F22 In3 Lu3 Si1 (space group Fm-3m), compare: mixture by LDA => V_LDA 15.57 Å³ per atom, E_f (LDA) -3.453 eV per atom
Al1 As1 In2 P2 (space group P3m1) by MACE-MPA-0 (machine-learned potential) => lowest ω_opt(Γ) (< 0 if imaginary) 51.14 cm⁻¹
Li (space group Im-3m), at 1 GPa by GGA-PBEsol => elastic modulus C44 11.32 GPa, isotropic Poisson ratio (VRH) 0.384 [observed: Li (bcc, Im-3m) at ambient pressure: C44 = 8.8 GPa (298 K), Poisson's ratio = 0.359]
Ca1 S4 Ti2 (space group P-1) by r²SCAN => ΔE_f -1.82 eV per atom
Al5 Cu1 Se8 (space group F-43m) by r²SCAN => crystal density 4.70 g/cm3, energy above the convex hull of competing phases 30 meV atom⁻¹, cohesive energy 3.91 eV per atom
Cu1 Pd1 Sb1 Sn1 (space group P3m1) by PET-MAD-S 1.6 (machine-learned potential) => lowest ω_opt(Γ) (< 0 if imaginary) 100.1 cm⁻¹
Cu2 O4 Pb1 (space group I41/a) by r²SCAN => highest magnetic moment on any atom 0.57 μB, net magnetization 0.00 T, energy change from FM to the most stable non-FM ordering -9 meV per magnetic atom
Be3 Fe1 (space group I4/mmm) by r²SCAN => ΔE_f -0.06 eV per atom
Al1 C1 Ta3 (space group Pm-3m) by GGA-PBEsol => lowest ω_opt(Γ) (< 0 if imaginary) 133.7 cm⁻¹
hawleyite (cadmium sulfide), 4 GPa by GW (G0W0 from PBE) => computed bandgap energy 2.09 eV [observed: CdS (sphalerite, F-43m) at ambient pressure: band gap = 2.4 eV]
CaMg4O5 (space group R-3m) by r²SCAN => effective mass of electrons 1.04 m_0
RhPS4 (space group C2/m) by r²SCAN => clamped-ion dielectric permittivity ε(∞) 8.78